First-principles data

monoclinic HfO$_2$, complex formed by Si on the Hf site and Zr on the Hf site by DFT-HSE06 (remark: some electrons of Si_Hf–Zr_Hf(-2) may be the host's own) -> (2-/-) thermodynamic transition level above the valence band edge 4.96 eV, (2-/-) thermodynamic transition level below the conduction band edge 0.72 eV
MgVN2 (R-3m), no spin by DFT-PBEsol -> volume 9.0 Å^3/atom
Sb$_2$Te$_3$ (C2/m), self-trapped electron polaron by r2SCAN+rVV10 (remark: no self-trapped carrier was found) -> self-trapping energy E$_{ST}$ 0.00 eV
GaIn3AlN5 (R3m), -2.25% uniaxial strain along [11-20], other dimensions held by DFT-PBEsol -> energy relative to the unstrained structure 5.615 meV atom⁻¹, axial stress under uniaxial loading (tensile positive) -5.961 GPa
Y$_2$Pt$_4$Ga$_3$Sn (P$\bar{4}$m2) by DFT-r2SCAN -> mean Bader atomic volume of yttrium 15.6 Å^3, mean Bader atomic volume of platinum 24.2 Å^3, mean Bader atomic volume of gallium 14.1 Å^3, mean Bader atomic volume of tin 18.9 Å^3
BaAuScTe$_2$Se (Cmcm) by DFT-HSE06 -> theoretical VBM–CBM gap 1.04 eV
Mo2GaB (P63/mmc) by DFT-r2SCAN -> closest Mo–B contact distance 2.17 Å, closest Mo–Ga contact distance 2.69 Å
Sr2CuZn4Si3 (P-4m2) by DFT-r2SCAN -> electric field gradient V$_{zz}$ at Sr -2.70 ×10²¹ V/m², electric field gradient asymmetry η at the strontium nucleus 0.83, size of the Sr NMR quadrupolar coupling C$_Q$ 19.9 MHz, highest zero-field quadrupole resonance frequency of the Sr nuclei 3.13 MHz, electric field gradient V$_{zz}$ at Cu -0.96 ×10²¹ V/m², electric field gradient asymmetry η at the copper nucleus 0.00